1. TbPd2CuIn2 (P-3m1): DFT (PBE) (remark: 4f moments left out) net moment per formula unit 0.00 μB
2. NiPt3Zn2 (P4/mmm): DFT (r2SCAN) magnetic moment 0.00 μB/formula unit
3. CsNaBa2Hg2Te2Se2F2 (C2/m): DFT (r2SCAN) total magnetic moment per formula unit 0.00 μB
4. La2GaAl (P21/m): DFT (r2SCAN) magnetic moment 0.35 μB/formula unit
5. AgC4N3 (R-3c): DFT (r2SCAN) total spin moment per formula unit 0.00 μB
6. CoLi7 (I4/mmm): DFT (PBEsol) (remark: another spin order may be lower) magnetic moment per formula unit 1.11 μB
7. Y3Sc7Pt4 (C2/m): DFT (r2SCAN) net moment 3.13 μB/formula unit
8. KCuMo2O8 (C2/m): DFT (r2SCAN) total magnetic moment 0.00 μB/formula unit
9. Ba2CoO4 (I4/mmm): DFT (r2SCAN) net magnetic moment 0.00 μB/formula unit
10. BCN (P3m1): DFT (r2SCAN) magnetic moment 0.00 μB/formula unit
11. Cu2CrO5 (C2/c): r2SCAN+U magnetic moment 0.00 μB per formula unit
12. 24R-SiC (R3m): DFT (r2SCAN) net moment per formula unit 0.00 μB
13. ErHCl (R-3m): r2SCAN+D3(BJ) (remark: other calculations of this phase find no net moment) magnetic moment 2.83 μB/formula unit
14. Cs2NaIrF6 (Fm-3m): r2SCAN+rVV10 total magnetization per formula unit 0.00 μB
15. Rb6Hg3Ge4O12 (P1): DFT (r2SCAN) net moment 0.00 μB/formula unit
16. TiV2SSe5 (P3m1): SCAN+rVV10 (remark: another spin order may be lower) magnetic moment 2.09 μB/formula unit
17. Mn2GeO4 (Imma): r2SCAN+U total spin moment 0.00 μB per formula unit
18. Hf8MnCo2 (C2/m): DFT (r2SCAN) magnetic moment 0.00 μB/formula unit
19. Fe3Ag (Pm-3m): DFT (LDA) net moment per formula unit 7.51 μB
20. Ba2PbV2O8 (R-3m): DFT (r2SCAN) total spin moment 0.00 μB/formula unit
21. LiMn2Ge (P4/nmm): DFT (r2SCAN) total magnetic moment 0.00 μB/formula unit
22. BeCO3 (P213): DFT (r2SCAN) net magnetic moment 0.00 μB per formula unit
23. CaPdBi2 (P4/nmm): r2SCAN+rVV10 net moment per formula unit 0.00 μB
24. Au2MoS4 (P-1): r2SCAN+rVV10 net magnetic moment 0.00 μB per formula unit